[revPBE+D3] CsSbF6 (caesium hexafluoroantimonate) (R-3): unit cell volume (hexagonal axes) = 460.4 Å³, number of atoms in the cell = 24, volume per atom = 19.18 Å³
[AM05] V-Pd compound V5Pd (P4/mmm): unit cell volume (Z = 1) = 79.34 Å³, volume per atom = 13.22 Å³
[SevenNet-l3i5 (machine-learned potential)] Sc2GaN3 (Cmc21) (remark: doubtful): unit cell volume = 307.3 Å³, number of atoms in the cell = 24, volume per atom = 12.81 Å³
[PET-MAD-S 1.6 (machine-learned potential)] Ti-Zn-Sn compound Ti2ZnSn (P4/mmm): unit cell volume (4 atoms) = 68.57 Å³
[SevenNet-0 (machine-learned potential)] Ba2AlTaO6 (barium aluminum tantalate) (P4/mmm): unit cell volume = 132.3 Å³, number of formula units Z = 1
[r²SCAN] CdTe (cadmium(II) telluride) (P63/mmc): unit cell volume = 114.0 Å³, number of atoms in the cell = 4
[PBEsol] SnHgAu2S3Te (Cm): unit cell volume (16 atoms) = 409.1 Å³
[HSE06] Pd2Al (C2/m): unit cell volume = 173.4 Å³, number of atoms in the cell = 12
[PBEsol] LiNbO3 (LN) (R3m): unit cell volume (hexagonal axes, 15 atoms) = 184.3 Å³
[PBE+D3] PtTe (R-3m): unit cell volume (hexagonal axes, 12 atoms) = 268.2 Å³
[r²SCAN+U+rVV10] CrF2 (chromium difluoride) (I41/a): unit cell volume = 317.8 Å³, number of formula units Z = 8
[PBE] GaAlN2 (gallium aluminum nitride) (R3m): unit cell volume (hexagonal axes) = 134.4 Å³, number of formula units Z = 3